DFT results

C11H13ClF3N3O4S3 in Cc by r2SCAN+rVV10 → electrons per atom (filled shells, F 2p) 5.2, band centre from the valence band top (filled shells, F 2p) -6.25 eV
Au5Zn2Al3 in P-1 by r2SCAN → electrons per atom (filled shells, Au 5d) 9.7, band centre from the Fermi level (filled shells, Au 5d) -5.37 eV, electrons per atom (filled shells, Zn 3d) 10, band centre from the Fermi level (filled shells, Zn 3d) -7.75 eV, electrons per atom (filled shells, Al 3p) 2.5, band centre from the Fermi level (filled shells, Al 3p) -4.35 eV
MoMnAs2 in Pmn2_1 by r2SCAN → electrons per atom (filled shells, Mo 4d) 5.5, band centre from the Fermi level (filled shells, Mo 4d) -2.64 eV, electrons per atom (filled shells, Mn 3d) 5.6, band centre from the Fermi level (filled shells, Mn 3d) -3.00 eV, electrons per atom (filled shells, As 4s) 1.6, band centre from the Fermi level (filled shells, As 4s) -11.82 eV
Cs3TlTe4 in Immm by r2SCAN+rVV10 → electrons per atom (filled shells, Cs 5p) 6.0, band centre from the valence band top (filled shells, Cs 5p) -8.66 eV, electrons per atom (filled shells, Tl 6s) 1.9, band centre from the valence band top (filled shells, Tl 6s) -5.19 eV, electrons per atom (filled shells, Tl 6p) 1.2, electrons per atom (filled shells, Te 5s) 1.8
Y4Ga2O9 in P21/c by r2SCAN → electrons per atom (filled shells, Y 4d) 1.1, band centre from the valence band top (filled shells, Y 4d) -2.10 eV, electrons per atom (filled shells, Ga 4s) 0.5, band centre from the valence band top (filled shells, Ga 4s) -5.03 eV, electrons per atom (filled shells, Ga 4p) 0.8, band centre from the valence band top (filled shells, Ga 4p) -2.89 eV
ThRu2Si2 in I4/mmm by r2SCAN → electrons per atom (filled shells, Si 3p) 2.7, band centre from the Fermi level (filled shells, Si 3p) -3.61 eV
Sr8IrAu2 in C2/m by r2SCAN+rVV10 → electrons per atom (filled shells, Ir 5d) 8.9, band centre from the Fermi level (filled shells, Ir 5d) -1.76 eV, electrons per atom (filled shells, Au 5d) 9.9, band centre from the Fermi level (filled shells, Au 5d) -4.86 eV
Sc3GaO6 in R-3 by r2SCAN → electrons per atom (filled shells, Sc 3d) 1.2, band centre from the valence band top (filled shells, Sc 3d) -2.17 eV, electrons per atom (filled shells, Ga 4s) 0.5, band centre from the valence band top (filled shells, Ga 4s) -5.28 eV, electrons per atom (filled shells, Ga 4p) 0.7, band centre from the valence band top (filled shells, Ga 4p) -3.33 eV
Sc6AuZn5 in Cmmm by r2SCAN → electrons per atom (filled shells, Sc 3d) 2.1, band centre from the Fermi level (filled shells, Sc 3d) -1.71 eV, electrons per atom (filled shells, Au 5d) 9.5, band centre from the Fermi level (filled shells, Au 5d) -5.35 eV, electrons per atom (filled shells, Zn 3d) 9.9, band centre from the Fermi level (filled shells, Zn 3d) -7.29 eV
La2Rh4Ge3Bi in P-4m2 by r2SCAN → electrons per atom (filled shells, La 5d) 2.0, band centre from the Fermi level (filled shells, La 5d) -2.62 eV, electrons per atom (filled shells, La 4f) 0.2, band centre from the Fermi level (filled shells, La 4f) -1.86 eV, electrons per atom (filled shells, Rh 4d) 8.4, band centre from the Fermi level (filled shells, Rh 4d) -2.67 eV
LaYTi2O6 in Pmc2_1 by r2SCAN+U → electrons per atom (filled shells, Ti 3d) 2.1, band centre from the valence band top (filled shells, Ti 3d) -3.53 eV, electrons per atom (filled shells, O 2p) 4.9, band centre from the valence band top (filled shells, O 2p) -4.82 eV
La2Ga3Ge in P-6m2 by r2SCAN → electrons per atom (filled shells, La 5d) 2.1, band centre from the Fermi level (filled shells, La 5d) -1.85 eV, electrons per atom (filled shells, La 4f) 0.1, band centre from the Fermi level (filled shells, La 4f) -1.59 eV, electrons per atom (filled shells, Ga 4s) 1.0, band centre from the Fermi level (filled shells, Ga 4s) -6.82 eV
Ag5Ga4 in Immm by r2SCAN → electrons per atom (filled shells, Ag 4d) 9.8, band centre from the Fermi level (filled shells, Ag 4d) -5.24 eV, electrons per atom (filled shells, Ga 4s) 1.3, band centre from the Fermi level (filled shells, Ga 4s) -6.00 eV, electrons per atom (filled shells, Ga 4p) 2.2, band centre from the Fermi level (filled shells, Ga 4p) -4.00 eV
Rh2AuSn4 in R-3m by r2SCAN → electrons per atom (filled shells, Rh 4d) 8.5, band centre from the Fermi level (filled shells, Rh 4d) -2.58 eV, electrons per atom (filled shells, Au 5d) 9.6, band centre from the Fermi level (filled shells, Au 5d) -5.02 eV, electrons per atom (filled shells, Sn 5s) 1.4, band centre from the Fermi level (filled shells, Sn 5s) -7.59 eV
Sc2PtGa3 in P3m1 by r2SCAN → electrons per atom (filled shells, Sc 3d) 1.8, band centre from the Fermi level (filled shells, Sc 3d) -2.01 eV, electrons per atom (filled shells, Pt 5d) 8.9, band centre from the Fermi level (filled shells, Pt 5d) -3.62 eV, electrons per atom (filled shells, Ga 4s) 1.1, band centre from the Fermi level (filled shells, Ga 4s) -6.91 eV
NbRu4Ga3 in Pmmm by r2SCAN → electrons per atom (filled shells, Ga 4p) 2.1, band centre from the Fermi level (filled shells, Ga 4p) -3.86 eV